ZrB$_{12}$(110) (Fm$\bar{3}$m)/HfO$_{2}$(110) (Fm$\bar{3}$m) was studied in r2SCAN+rVV10 (remark: this method failed a lab check: work of separation), where its work of separation per unit area equals 2.59 J/m2.
Within r2SCAN+rVV10, InGaO$_{3}$(10$\bar{1}$2) (P6$_{3}$/mmc)/YN(100) (Fm$\bar{3}$m) is found to have a work of separation per unit area of 1.80 J/m2, a d$_{min}$ (film–substrate) of 2.13 Å and an interface dipole (ID) of 2.66 eV.
Within r2SCAN+rVV10, LiCl(100) (Fm$\bar{3}$m)/Si$_{2}$N$_{2}$O(110) (Cmc2$_{1}$) is found to have a work of separation per unit area of 1.12 J/m2, a d$_{min}$ (film–substrate) of 1.96 Å and an interface dipole (ID) of -0.841 eV.
Within r2SCAN+rVV10, Li$_{3}$P(0001) (P6$_{3}$/mmc)/HfO$_{2}$(010) (Pbca) is found to have a work of separation per unit area of 1.11 J/m2, a d$_{min}$ (film–substrate) of 1.75 Å and an interface dipole (ID) of -1.42 eV.
Within r2SCAN+rVV10, Bi$_{2}$Te$_{2}$S(0001) (R$\bar{3}$m)/CuSbS$_{2}$(100) (Pnma) is found to have a work of separation per unit area of 0.27 J/m2 and a d$_{min}$ (film–substrate) of 3.50 Å.
PtSb(10$\bar{1}$1) (P6$_{3}$/mmc)/TiC(100) (Fm$\bar{3}$m) was studied in r2SCAN+rVV10, where its work of separation per unit area equals 2.00 J/m2, its d$_{min}$ (film–substrate) equals 2.01 Å and its Φ(PtSb) − Φ(TiC) equals 0.366 eV.
Within r2SCAN+rVV10, Ti$_{5}$Si$_{4}$(001) (P4$_{1}$2$_{1}$2)/Cu$_{2}$MgSiSe$_{4}$(110) (Pmn2$_{1}$) (remark: this method failed a lab check: work of separation) is found to have a work of separation per unit area of 1.36 J/m2.
Within r2SCAN+rVV10, V$_{6}$C$_{5}$(0001) (P3$_{1}$12)/Ca(111) (Fm$\bar{3}$m) is found to have a work of separation per unit area of 2.69 J/m2, a d$_{min}$ (film–substrate) of 2.44 Å and a Φ(V$_{6}$C$_{5}$) − Φ(Ca) of 2.29 eV.
Within r2SCAN+rVV10, Nb$_{21}$S$_{8}$(100) (I4/m)/PaN(100) (Fm$\bar{3}$m) is found to have a work of separation per unit area of 3.34 J/m2, a d$_{min}$ (film–substrate) of 2.17 Å and a Φ(Nb$_{21}$S$_{8}$) − Φ(PaN) of 1.10 eV.
Within r2SCAN+rVV10, Fm-3m Ni(100) on Pnma SrRuO3(010) is found to have a work of separation per unit area of 3.42 J/m2, a d$_{min}$ (film–substrate) of 1.88 Å and a Φ(Ni) − Φ(SrRuO$_{3}$) of 0.26 eV.
Mo(110) on KTaO3(110) (cubic perovskite structure) was studied in r2SCAN+rVV10 (remark: this method failed a lab check: a work of adhesion's change between two substrates), where its interface separation energy equals 1.61 J/m2, its work of adhesion (capped at twice the metal surface energy) equals 1.61 J/m2 and its equilibrium contact angle equals 121 degrees.
Ru(0001) on a Ta$_{2}$C(01$\bar{1}$1) substrate was studied in r2SCAN+rVV10, where its interface separation energy equals 4.96 J/m2, its work of adhesion (capped at twice the metal surface energy) equals 4.96 J/m2, its equilibrium contact angle equals 58.0 degrees and its interfacial distance equals 2.09 Å.